platinum indium antimonide (Pt5InSb) (P4/mmm, No. 123) was studied in DFT (r2SCAN), where its computed band-gap energy equals 0.00 eV.